{"formula": "CdRbP", "sg": "P6_3/mmc", "xc": "r²SCAN+rVV10 shifted to the HSE06 gap", "refractive index at long wavelengths": 2.78, "electronic permittivity": 7.74, "refractive index at 589 nm": 2.88, "birefringence at long wavelengths": 0.836, "birefringence at 589 nm": 0.726, "onset of direct absorption at 1 per μm [eV]": 1.03}
{"formula": "ZnO(110) slab", "sg": "F-43m", "xc": "the study of adsorption in HSE06 (starting from r²SCAN's structures)", "remark": "at this coverage", "adsorption energy of H by HSE06 [eV]": 0.47}
{"formula": "Rh2Ni2O5", "sg": "R-3m", "xc": "r²SCAN+U", "density [g/cm³]": 7.19, "energy above competing phases [meV/atom]": 139}
{"formula": "Mg6MnN5", "sg": "P63/mcm", "xc": "r2SCAN", "energy above hull [meV/atom]": 100, "cohesive energy [eV/atom]": 3.91, "density [g/cm³]": 3.07}
{"formula": "TaCr2O6", "sg": "P-31m", "xc": "r²SCAN+U", "unscreened plasma energy of free electrons [eV]": 1.58, "least unscreened plasma energy over polarisations [eV]": 1.45, "lowest plasmon [eV]": 1.11, "width of clear window above plasmon [eV]": 0.83, "sunlight absorbed by an opaque piece [%]": 80, "daylight through a 10 nm film [%]": 81}
{"formula": "Nb2Co2SiGe", "sg": "P-4m2", "case": "-1.2% uniaxial strain along [001]", "xc": "MACE-MPA-0 (machine-learned potential)", "energy relative to the unstrained cell [meV/atom]": 1.433, "uniaxial stress, positive in tension [GPa]": -2.462}
{"formula": "KRbSe", "sg": "P4/nmm", "xc": "PBEsol", "lowest optical phonon at the zone centre (negative if imaginary) [cm⁻¹]": 39.53, "mean electronic relative permittivity": 3.753, "long-wavelength refractive index (mean over directions)": 1.937}
{"formula": "PtNi2FeN", "sg": "P4/mmm", "xc": "r2SCAN", "plasma frequency [eV]": 3.92, "rms Fermi velocity [×10⁵ m/s]": 3.57, "resistivity times mean free path [×10⁻¹⁶ Ω m²]": 12.6, "lowest plasma frequency [eV]": 3.53, "highest plasma frequency [eV]": 4.10, "resistivity times mean free path along best axis [×10⁻¹⁶ Ω m²]": 11.9}
{"formula": "Ti6PdIn", "sg": "Pm-3", "case": "at 1.5 GPa", "xc": "HISS", "volume [Å³ per atom]": 17}
{"formula": "IrSc6O12", "sg": "R-3", "xc": "r2SCAN", "electron density of states mass [m_e]": 17, "effective density of conduction states at 300 K [per cm³]": 1.8e+21, "distance to the next conduction band of its spin [eV]": 0.01, "hole mass [m_e]": 4.1, "hole density of states mass [m_e]": 4.0, "effective density of valence states at 300 K [per cm³]": 2e+20}
{"formula": "GaAgAt4", "sg": "I-4", "xc": "r²SCAN+rVV10", "field gradient Vzz (At) [×10²¹ V/m²]": 116, "field gradient's asymmetry (At)": 0.60}
{"formula": "CdBeSi2As4", "sg": "I-4", "case": "under uniaxial strain of -2.25% in the [001] direction, other dimensions fixed", "xc": "HSE06", "mean distance to the nearest neighbour [Å]": 2.338, "shortest distance from Si to its first shell of neighbours [Å]": 2.338, "longest distance from Si to its first shell of neighbours [Å]": 2.370}